According to HSE06, CrPt2 (space group Immm) (remark: not the ground state; doubtful) has a volume of the unit cell (6 atoms) of 82.73 Å³.